First-principles data

crystal & space group & theory & result \\
\hline
ZnMg$_6$Sr$_2$ & C2/m & r2SCAN meta-GGA & plasma frequency 4.10 eV; rms Fermi velocity 5.76 ×10⁵ m/s; resistivity times mean free path 18.0 ×10⁻¹⁶ Ω m²; lowest plasma frequency 3.82 eV; highest plasma frequency 4.31 eV; resistivity times mean free path along best axis 16.5 ×10⁻¹⁶ Ω m² \\
CuPd$_6$Sc & Fm$\bar{3}$m & r2SCAN meta-GGA & plasma frequency 4.99 eV; rms Fermi velocity 4.16 ×10⁵ m/s; resistivity times mean free path 9.73 ×10⁻¹⁶ Ω m² \\
Ga$_2$Cs$_3$S$_4$ & C2/c & r2SCAN+rVV10 & plasma frequency 1.86 eV; rms Fermi velocity 4.88 ×10⁵ m/s; resistivity times mean free path 71.9 ×10⁻¹⁶ Ω m²; lowest plasma frequency 0.31 eV; highest plasma frequency 3.17 eV; resistivity times mean free path along best axis 24.8 ×10⁻¹⁶ Ω m² \\
Pt2NiIn & I4/mmm & r2SCAN meta-GGA & plasma frequency 5.69 eV; rms Fermi velocity 6.00 ×10⁵ m/s; resistivity times mean free path 11.0 ×10⁻¹⁶ Ω m²; lowest plasma frequency 5.26 eV; highest plasma frequency 6.46 eV; resistivity times mean free path along best axis 9.70 ×10⁻¹⁶ Ω m² \\
CaPdBi & F-43m & r2SCAN+rVV10 & plasma frequency 4.66 eV; rms Fermi velocity 5.40 ×10⁵ m/s; resistivity times mean free path 13.3 ×10⁻¹⁶ Ω m² \\
Zn$_5$Rh$_2$Ba & Immm & r2SCAN meta-GGA & plasma frequency 4.31 eV; rms Fermi velocity 5.91 ×10⁵ m/s; resistivity times mean free path 16.9 ×10⁻¹⁶ Ω m²; lowest plasma frequency 3.42 eV; highest plasma frequency 5.06 eV; resistivity times mean free path along best axis 12.4 ×10⁻¹⁶ Ω m² \\
AlNi$_4$Zr & F$\bar{4}$3m & r2SCAN meta-GGA & plasma frequency 3.21 eV; rms Fermi velocity 2.50 ×10⁵ m/s; resistivity times mean free path 13.3 ×10⁻¹⁶ Ω m² \\
AuPtYLa & Amm2 & r2SCAN meta-GGA & plasma frequency 4.31 eV; rms Fermi velocity 5.17 ×10⁵ m/s; resistivity times mean free path 14.8 ×10⁻¹⁶ Ω m²; lowest plasma frequency 3.36 eV; highest plasma frequency 4.73 eV; resistivity times mean free path along best axis 12.6 ×10⁻¹⁶ Ω m² \\
Ti$_2$LiO$_4$ & P2/m & r2SCAN+U & plasma frequency 0.72 eV; rms Fermi velocity 1.90 ×10⁵ m/s; resistivity times mean free path 192 ×10⁻¹⁶ Ω m²; lowest plasma frequency 0.47 eV; highest plasma frequency 0.95 eV; resistivity times mean free path along best axis 118 ×10⁻¹⁶ Ω m² \\
NdPt2Ge2 & I4/mmm & r2SCAN meta-GGA & plasma frequency 5.18 eV; rms Fermi velocity 6.21 ×10⁵ m/s; resistivity times mean free path 12.3 ×10⁻¹⁶ Ω m²; lowest plasma frequency 4.76 eV; highest plasma frequency 5.95 eV; resistivity times mean free path along best axis 10.2 ×10⁻¹⁶ Ω m² \\
InNbTaC & P$\bar{3}$m1 & r2SCAN meta-GGA & plasma frequency 4.30 eV; rms Fermi velocity 5.17 ×10⁵ m/s; resistivity times mean free path 15.1 ×10⁻¹⁶ Ω m²; lowest plasma frequency 3.01 eV; highest plasma frequency 4.82 eV; resistivity times mean free path along best axis 12.5 ×10⁻¹⁶ Ω m² \\
SnAlIn & F$\bar{4}$3m & r2SCAN meta-GGA & plasma frequency 3.81 eV; rms Fermi velocity 7.27 ×10⁵ m/s; resistivity times mean free path 30.0 ×10⁻¹⁶ Ω m² \\
WCoNiRu & Pmmm & r2SCAN meta-GGA & plasma frequency 3.98 eV; rms Fermi velocity 3.92 ×10⁵ m/s; resistivity times mean free path 13.8 ×10⁻¹⁶ Ω m²; lowest plasma frequency 3.60 eV; highest plasma frequency 4.52 eV; resistivity times mean free path along best axis 10.6 ×10⁻¹⁶ Ω m² \\
PdNb$_2$Ta & Cmmm & r2SCAN meta-GGA & plasma frequency 5.79 eV; rms Fermi velocity 5.24 ×10⁵ m/s; resistivity times mean free path 8.30 ×10⁻¹⁶ Ω m²; lowest plasma frequency 4.69 eV; highest plasma frequency 6.95 eV; resistivity times mean free path along best axis 5.67 ×10⁻¹⁶ Ω m² \\
Bi$_3$MgCa & Pbcm & r2SCAN+rVV10 & plasma frequency 3.98 eV; rms Fermi velocity 5.81 ×10⁵ m/s; resistivity times mean free path 24.2 ×10⁻¹⁶ Ω m²; lowest plasma frequency 1.73 eV; highest plasma frequency 5.51 eV; resistivity times mean free path along best axis 14.8 ×10⁻¹⁶ Ω m² \\
PdMg$_5$Y & Cmcm & r2SCAN meta-GGA & plasma frequency 4.19 eV; rms Fermi velocity 6.38 ×10⁵ m/s; resistivity times mean free path 18.9 ×10⁻¹⁶ Ω m²; lowest plasma frequency 3.19 eV; highest plasma frequency 5.56 eV; resistivity times mean free path along best axis 11.2 ×10⁻¹⁶ Ω m² \\